Formula	Symmetry	Theory	Result
YPd2Zn2	I4/mmm, #139	r2SCAN	first-neighbor distance r(Pd–Zn) 2.57 angstrom; first-neighbor distance r(Y–Pd) 3.04 angstrom
VRh2Pd	P4/mmm, #123	r2SCAN	first-neighbor distance r(Rh–Pd) 2.67 angstrom; first-neighbor distance r(V–Rh) 2.67 angstrom
NaAgZrCl6	P-31c	r2SCAN+rVV10	first-neighbor distance r(Zr–Cl) 2.48 angstrom; first-neighbor distance r(Ag–Cl) 2.73 angstrom; first-neighbor distance r(Na–Cl) 2.78 angstrom
Rb2K2OI2	I4/mmm, #139	r2SCAN+rVV10	first-neighbor distance r(K–O) 2.64 angstrom; first-neighbor distance r(Rb–O) 2.68 angstrom; first-neighbor distance r(K–I) 3.67 angstrom